{"formula": "rhombohedral RbNi3(CO3)4", "sg": "No. 155", "xc": "HSE", "computed E_g (one spin channel) [eV]": 5.15}